Simulation summary

## Re2P5 [P-1]
DFT (r2SCAN) results
unit-cell volume (Z = 4): 439.0 Å³

## WPt2 [I4/mmm]
HISS+SOC results
volume of the unit cell (Z = 2): 91.07 Å³

## BaCaAu2P2 [No. 164]
PET-MAD-S 1.6 (machine-learned potential) results
conventional cell volume: 139.2 Å³
number of formula units Z: 1
volume per atom: 23.19 Å³

## Zr2NbSnTe8 [P2/m]
DFT-PBE results
volume of the unit cell: 382.0 Å³
number of formula units Z: 1

## CdIn4P4Se [No. 160]
DFT-PBEsol results
unit-cell volume (hexagonal axes): 776.8 Å³
number of formula units Z: 3

## TaW2 [No. 139]
DFT-PBE results
conventional cell volume (Z = 2): 100.5 Å³

## LiCuZrS3 [Cmcm]
PET-MAD-S 1.6+D3(BJ) (machine-learned potential) results
volume of the conventional unit cell (24 atoms): 426.5 Å³
volume per atom: 17.77 Å³

## GaScAl2N4 [No. 119]
DFT (LDA) results
volume of the conventional unit cell: 147.2 Å³
number of formula units Z: 2
volume per atom: 9.200 Å³

## sphalerite-type ZnTe
bond-order (force field) results
unit cell volume (Z = 4): 219.1 Å³
volume per atom: 27.39 Å³

## Mg2Zn2Ta2O9 [P-3c1]
r²SCAN+rVV10 results
cell volume: 321.9 Å³
number of formula units Z: 2

## NaHF2 [No. 166]
PET-MAD-S 1.6+D3(BJ) (machine-learned potential) results
volume of the unit cell (hexagonal axes, 12 atoms): 137.5 Å³

## Na2H2SbCl [No. 6]
DFT-PBE results
unit-cell volume: 139.9 Å³
number of formula units Z: 1

## ScInN2 [No. 26]
DFT (r2SCAN) results
volume of the conventional unit cell: 119.4 Å³
number of formula units Z: 2
volume per atom: 14.93 Å³

## Al5Ni [No. 123]
OFR2 results
cell volume V (Z = 1): 86.81 Å³

## Co2GeSi [Pmn21]
RPBE results
conventional cell volume (8 atoms): 101.4 Å³

## Cs2NaAsBr6 [No. 225]
DFT (LDA) results
unit-cell volume: 1247 Å³
number of formula units Z: 4

## Na2HgZrO4 [No. 13]
hybrid DFT (HSE06) results
cell volume V (Z = 2): 213.3 Å³
volume per atom: 13.33 Å³

## Cs2LiAlI6 [No. 123]
DFT-PBEsol results
unit-cell volume: 382.4 Å³
number of atoms in the cell: 10

## BaAgCuTe2 [No. 14]
r²SCAN+rVV10 results
unit-cell volume: 1098 Å³
number of atoms in the cell: 40

## CdZn5S4Se2 [P3m1]
DFT (r2SCAN) results
volume of the conventional unit cell: 257.8 Å³
number of formula units Z: 1

## half-Heusler ScNiSb [No. 216]
DFT-PBEsol results
cell volume: 219.9 Å³
number of formula units Z: 4

## GaAlN2 [P3m1]
DFT (r2SCAN) results
unit cell volume: 43.67 Å³
number of formula units Z: 1

## TiPtSe2Te2 [No. 6]
optB88-vdW results
conventional cell volume: 152.4 Å³
number of formula units Z: 1
volume per atom: 25.41 Å³

## HfNi4P2 [No. 136]
r²SCAN+rVV10 results
unit cell volume (14 atoms): 165.4 Å³

## ZrTiIr [No. 74]
DFT-PBEsol results
unit-cell volume: 204.7 Å³
number of atoms in the cell: 12

## ZnRh2O5 [No. 44]
DFT (r2SCAN) results
unit cell volume (Z = 2): 169.0 Å³

## TiAl2 [No. 139]
r²SCAN+SOC results
cell volume (Z = 2): 95.93 Å³

## In3Se2S [No. 8]
DFT (LDA) results
conventional cell volume (24 atoms): 652.0 Å³

## Sm2Se2S [No. 62]
r²SCAN+rVV10 results
conventional cell volume (20 atoms): 488.6 Å³
volume per atom: 24.43 Å³

## BiHf16Ti5O44 [No. 1]
DFT (r2SCAN) results
cell volume: 1460 Å³
number of formula units Z: 2

## Ag2AuIn [No. 123]
revTPSS results
conventional cell volume: 71.11 Å³
number of atoms in the cell: 4
volume per atom: 17.78 Å³

## imiterite Ag2HgS2
hybrid DFT (HSE06) results
unit cell volume (Z = 2): 210.6 Å³
volume per atom: 21.06 Å³